First-principles data

Task: estimate the DFT (r2SCAN) result for CaPd₄Si₃ (P4/mmm).
Answer: L* 82, a* -1, CIE 1976 b* coordinate 11 and C* 11

Q: What does DFT (r2SCAN) give for Zr₂RuB₆ (Pbam)?
A: The L* is 74, the a* is 2, the CIE 1976 b* coordinate is 0.00 and the C* is 2.

Q: What does DFT (r2SCAN) give for Ca₂Rh₄ZnSb₃ (P4̄m2)?
A: The L* is 78, the a* is 0.00, the CIE 1976 b* coordinate is 5 and the C* is 5.

Task: estimate the DFT (r2SCAN) result for BaNi₄As₃ (P4/mmm).
Answer: L* 76, a* 1, CIE 1976 b* coordinate 18 and C* 18

Task: estimate the DFT (r2SCAN) result for Sr2Pt4In3Ga (P-4m2).
Answer: L* 83, a* 0.00, CIE 1976 b* coordinate 11 and C* 11

Task: estimate the DFT (r2SCAN) result for KAuSn3 (I4mm).
Answer: L* 75, a* 2, CIE 1976 b* coordinate -3 and C* 4

Task: estimate the DFT (r2SCAN) result for Ca₅MgIn₄ (P4/mmm).
Answer: L* 81, a* 1, CIE 1976 b* coordinate 1 and C* 2

Task: estimate the DFT (r2SCAN) result for CaTaNb2O8 (Cmmm).
Answer: L* 45, a* -2, CIE 1976 b* coordinate -6 and C* 6

Task: estimate the DFT (r2SCAN) result for PrPdP (P6₃/mmc).
Answer: L* 72, a* -1, CIE 1976 b* coordinate 12 and C* 12

Q: What does DFT (r2SCAN) give for Sr₄InP (P4/mmm)?
A: The L* is 62, the a* is 0.00, the CIE 1976 b* coordinate is -4 and the C* is 4.

Task: estimate the DFT (r2SCAN) result for Ni₂Cu₃Zn₂ (P1̄).
Answer: L* 82, a* 1, CIE 1976 b* coordinate 2 and C* 2

Q: What does DFT (r2SCAN) give for Sr₄InGe₃ (Pmm2)?
A: The L* is 71, the a* is -4, the CIE 1976 b* coordinate is -4 and the C* is 5.